Simulation summary

LaPtCu (P63/mmc, no. 194)
functional: r2SCAN meta-GGA
reflectivity at 450 nm: 50 %
reflectivity at 550 nm: 48 %
reflectivity at 633 nm: 47 %
reflectivity at 650 nm: 45 %

Mn3Co4As (I4/mmm, no. 139)
functional: r2SCAN meta-GGA
reflectivity at 450 nm: 55 %
reflectivity at 550 nm: 50 %
reflectivity at 633 nm: 42 %
reflectivity at 650 nm: 41 %

NbPt3Al2 (P4/mmm, no. 123)
functional: r2SCAN meta-GGA
reflectivity at 450 nm: 48 %
reflectivity at 550 nm: 51 %
reflectivity at 633 nm: 52 %
reflectivity at 650 nm: 53 %

Y2ScRu2 (Immm, no. 71)
functional: r2SCAN meta-GGA
reflectivity at 450 nm: 54 %
reflectivity at 550 nm: 54 %
reflectivity at 633 nm: 54 %
reflectivity at 650 nm: 54 %

La5Rh2Pd2 (Cmce)
functional: r2SCAN meta-GGA
reflectivity at 450 nm: 51 %
reflectivity at 550 nm: 53 %
reflectivity at 633 nm: 54 %
reflectivity at 650 nm: 55 %

HfFeC (P-62m, no. 189)
functional: r2SCAN meta-GGA
reflectivity at 450 nm: 44 %
reflectivity at 550 nm: 44 %
reflectivity at 633 nm: 45 %
reflectivity at 650 nm: 45 %

Pd6BiSe2 (I4mm)
functional: r2SCAN meta-GGA
reflectivity at 450 nm: 53 %
reflectivity at 550 nm: 58 %
reflectivity at 633 nm: 59 %
reflectivity at 650 nm: 58 %

CaHf4N5 (R-3m, no. 166)
functional: r2SCAN meta-GGA
reflectivity at 450 nm: 23 %
reflectivity at 550 nm: 87 %
reflectivity at 633 nm: 91 %
reflectivity at 650 nm: 91 %